Task: estimate the HSE06+D3 result for zinc-blende GeSi in F-43m, No. 216.
Answer: total spin moment 0.00 μB/formula unit